DFT results

- Tl16CaSr (P4/mmm): r2SCAN meta-GGA net moment per formula unit 0.00 μB
- Ir2CoSi4 (C2/m): optPBE-vdW total magnetic moment per formula unit 0.35 μB